Cd2Pb3S3Se2 (Imm2); DFT-PBEsol; unit cell volume (Z = 2) 638.7 Å³
Ge3SiO8 (Immm); SevenNet-0 (machine-learned potential); cell volume V 446.5 Å³; number of formula units Z 4; volume per atom 9.301 Å³
Hg3BeSe4 (I-42m); r²SCAN+rVV10; conventional cell volume 405.8 Å³; number of formula units Z 2
potassium sodium gallium phosphide (K2NaGaP2) (Ibam); PET-OMAD-S (machine-learned potential); unit-cell volume (24 atoms) 600.3 Å³; volume per atom 25.01 Å³
TaPtGa intermetallic (F-43m); DFT (r2SCAN); unit cell volume 218.0 Å³; number of formula units Z 4
ZnGeAs2 (P-4m2); DFT-PBE; volume of the conventional unit cell 95.22 Å³; number of formula units Z 1; volume per atom 23.80 Å³
Mg14ZnIn (P4/mmm); DFT (r2SCAN); volume of the conventional unit cell (Z = 1) 350.6 Å³
Gd12Co6Sn intermetallic (Im-3); PBE+U; unit cell volume 950.4 Å³; number of atoms in the cell 38; volume per atom 25.01 Å³
cadmium zinc sulfide (CdZnS2) (P3m1); DFT-PBEsol; conventional cell volume 87.56 Å³; number of formula units Z 1; volume per atom 21.89 Å³
ordered W0.75Mo1.25Ta (Imm2); hybrid DFT (HSE06); volume of the conventional unit cell 389.6 Å³; number of atoms in the cell 24
TiNiP (Pnma); DFT (r2SCAN); unit cell volume 147.6 Å³; number of atoms in the cell 12; volume per atom 12.30 Å³
BSe (boron monoselenide) (R-3m); r²SCAN+D4; cell volume (hexagonal axes, Z = 6) 195.8 Å³
CO2 (carbon dioxide) (R-3c); r²SCAN+rVV10; unit cell volume (hexagonal axes) 969.1 Å³; number of atoms in the cell 72; volume per atom 13.46 Å³
K2SnCl6 (potassium hexachlorostannate) (Fm-3m); PW91; cell volume V 1071 Å³; number of formula units Z 4; volume per atom 29.75 Å³
bismuth niobium silicide (BiNbSi2) (P6_3mc); r²SCAN+D3(BJ)-ATM; unit cell volume 211.7 Å³; number of formula units Z 2
Cr2Pt5Al intermetallic (P4/mmm); DFT-PBE; conventional cell volume 119.6 Å³; number of formula units Z 1; volume per atom 14.95 Å³
BeO2 (beryllium peroxide) (Pa-3); rMS-RPBEl; unit cell volume 81.17 Å³; number of atoms in the cell 12
ordered Sc0.6Al0.4N (C2/m); MACE-MPA-0 (machine-learned potential); unit cell volume 206.7 Å³; number of atoms in the cell 20; volume per atom 10.33 Å³
Ba2V2Te2O11 (P2_1/m); MS2; unit cell volume 553.2 Å³; number of atoms in the cell 34
Pb4C3Ge (P-4m2); DFT-PBEsol; cell volume V (Z = 1) 171.7 Å³
Pb2Sn2Se2TeS (Cm); DFT-PBEsol; cell volume 444.6 Å³; number of formula units Z 2; volume per atom 27.79 Å³
ordered Mg0.25Zn0.75Se (Pm); DFT-PBEsol; volume of the unit cell (8 atoms) 186.3 Å³; volume per atom 23.29 Å³
chalcopyrite zinc silicon phosphide (I-42d); DFT (LDA); cell volume 293.0 Å³; number of atoms in the cell 16
HfCuSn intermetallic (P6_3/mmc); r²SCAN+rVV10; volume of the unit cell 107.5 Å³; number of formula units Z 2; volume per atom 17.91 Å³
In2V2O7 (C2/m); r²SCAN+U; unit-cell volume 293.5 Å³; number of atoms in the cell 22
KOsF6 (potassium hexafluoroosmate(V)) (R-3); SevenNet-l3i5 (machine-learned potential); unit cell volume (hexagonal axes) 381.3 Å³; number of atoms in the cell 24
Al4Sb3As (P-43m); DFT-PBE; unit-cell volume 227.8 Å³; number of formula units Z 1; volume per atom 28.47 Å³
AlSiP (Cm); r²SCAN+D3(BJ); volume of the conventional unit cell (12 atoms) 243.4 Å³; volume per atom 20.28 Å³
copper magnesium oxide (Cu6MgO8) (Fm-3m); DFT (r2SCAN); unit cell volume (60 atoms) 729.0 Å³
calcium manganese antimonide (Ca2MnSb2) (Cmc2_1); r²SCAN+rVV10; cell volume 573.2 Å³; number of formula units Z 4; volume per atom 28.66 Å³
LaGaO3 (lanthanum gallate) (Imma); DFT (r2SCAN); volume of the conventional unit cell 236.6 Å³; number of formula units Z 4
cadmium tin magnesium oxide (CdSnMg2O4) (Pmm2); DFT (r2SCAN); volume of the conventional unit cell 136.9 Å³; number of atoms in the cell 8; volume per atom 17.12 Å³